First-principles data

We ran r2SCAN on PdAg8Au3 in P2/m and found that its imaginary part of the interband dielectric function at 0.5 eV is 112, its imaginary part of the interband dielectric function at 0.75 eV is 34, its imaginary part of the interband dielectric function at 1 eV is 13, its imaginary part of the interband dielectric function at 1.25 eV is 6.7, its imaginary part of the interband dielectric function at 1.5 eV is 5.0 and its imaginary part of the interband dielectric function at 2 eV is 5.3. We ran r2SCAN on Sc9InAl2 in P4/mmm and found that its plasma frequency ωp is 2.52 eV, its RMS Fermi velocity is 2.86 ×10⁵ m/s, its product of resistivity and mean free path is 24.6 ×10⁻¹⁶ Ω m², its ħω_p,min is 2.19 eV, its max. plasma freq. is 2.67 eV and its best-axis ρλ is 22.2 ×10⁻¹⁶ Ω m². We ran r2SCAN+rVV10 on Sr4AuBi2 in R-3m and found that its CIE L* is 67, its a* value is -1, its b* coordinate in CIELAB colour space is -16 and its chroma in the CIE L*a*b* colour space is 16. We ran r2SCAN on Ca8MgAu2 in C2/m and found that its mean Ca Bader volume is 20.9 Å^3, its mean Mg Bader volume is 75.4 Å^3 and its mean Au Bader volume is 64.1 Å^3. We ran r2SCAN on MgAu6 in P4/mmm and found that its D(EF) is 0.28 per eV per atom. When HgC4N2H4Cl2 in Imma is calculated with r2SCAN+rVV10, the vibrational contribution to the free energy at 50 K is 168 meV per atom, the vibrational contribution to the free energy at 100 K is 165 meV per atom, the vibrational contribution to the free energy at 200 K is 153 meV per atom, the vibrational contribution to the free energy at 298 K is 137 meV per atom, the vibrational contribution to the free energy at 600 K is 63 meV per atom and the vibrational contribution to the free energy at 1000 K is -77 meV per atom. We ran r2SCAN on CoNi4Rh4 in I4/mmm (remark: metallic, and in good metals electrons carry most of the heat) and found that its Pugh's ratio B/G is 2.13, its vl is 5.84 km/s, its shear sound velocity is 3.13 km/s, its average sound speed v_avg is 3.50 km/s, its TD is 452 K and its κph,min is 1.3 W/(m K). We ran r2SCAN+U, scaled to measurement on MgZnS2 in P-4m2 and found that its r²SCAN+U emission energy Eem of Mn²⁺ is 2.29 eV.